DFT results

## aluminum monosulfide (AlS) (P2/m, No. 10)
DFT-r2SCAN results
average sound velocity vm: 2.34 km/s
fastest elastic wave speed in any crystal direction: 7.11 km/s
min. single-crystal sound speed (all directions): 1.12 km/s
characteristic acoustic impedance of the polycrystalline material: 9.9 MRayl
Cahill–Watson–Pohl κL,min at room temperature: 0.62 W m⁻¹ K⁻¹

## VOF3 (I41/a)
DFT-r2SCAN results
average sound velocity vm: 2.12 km/s
fastest elastic wave speed in any crystal direction: 4.12 km/s
min. single-crystal sound speed (all directions): 1.49 km/s
characteristic acoustic impedance of the polycrystalline material: 9.9 MRayl
Cahill–Watson–Pohl κL,min at room temperature: 0.68 W m⁻¹ K⁻¹